DFT results

Ba2ScGaTe5 (Cmc21) was studied in r2SCAN+rVV10, where its electric field gradient (EFG) V_zz at scandium nuclei equals 0.85 ×10²¹ V/m², its asymmetry parameter η of the Sc EFG tensor equals 0.80, its unsigned quadrupole coupling constant (QCC) of Sc equals 4.52 MHz, its highest zero-field quadrupole resonance frequency of the Sc nuclei equals 0.902 MHz, its electric field gradient (EFG) V_zz at gallium nuclei equals -3.89 ×10²¹ V/m² and its asymmetry parameter η of the Ga EFG tensor equals 0.62.
La7Zn (Fm-3m) was studied in DFT (r2SCAN), where its orbital-resolved DOS at E_F for La 5d (eV⁻¹ per La atom) equals 0.96, its orbital-resolved DOS at E_F for La 4f (eV⁻¹ per La atom) equals 0.12 and its orbital-resolved DOS at E_F for Zn 3d (eV⁻¹ per Zn atom) equals 0.010.